DFT results

crystal & symmetry & theory & remark & result \\
\hline
Tl3AgO2 & Ibam & r²SCAN & - & total magnetic moment per formula unit 0.00 μB \\
NaCl-type cerium monosulfide & - & vdW-DF-cx & - & magnetic moment per formula unit 0.00 μB \\
ScZr3O & Pm-3m & r²SCAN & - & magnetic moment 0.00 μB per formula unit \\
ZnCoSe2 & P-4m2 & r2SCAN+rVV10 & - & net magnetic moment 0.00 μB/formula unit \\
Tl2MnSiTe4 & I-42m & r2SCAN+rVV10 & - & total magnetic moment 0.00 μB/formula unit \\
Ca2BiF & Cmcm & r²SCAN & - & magnetic moment 0.00 μB/formula unit \\
ScHO & P2_1/c & HSE06 & - & net moment per formula unit 0.00 μB \\
CoNiCu & Fmm2 & r²SCAN & another spin order may be lower & net moment 2.58 μB per formula unit \\
AuCrTe2 & P-3m1 & AM05 & another spin order may be lower & magnetic moment 3.20 μB/formula unit \\
D03-ordered Fe3Co & - & r²SCAN & - & net magnetic moment 9.73 μB per formula unit \\
Co2FePd & P4/nmm & HISS & another spin order may be lower & magnetic moment 7.20 μB/formula unit \\
Co2TiSi & Fm-3m & optB86b-vdW & - & magnetic moment 1.99 μB/formula unit \\
Pb3CdTeSe3 & Pm-3m & r2SCAN+rVV10 & - & magnetic moment 0.00 μB/formula unit \\
Tl2Ti2O7 & C2 & HSE06 & - & net moment per formula unit 0.00 μB \\
InSnSiSb & R3m & r2SCAN+rVV10 & - & magnetic moment per formula unit 0.00 μB \\
La5Y3 & Pmmm & r²SCAN & - & magnetic moment per formula unit 0.00 μB \\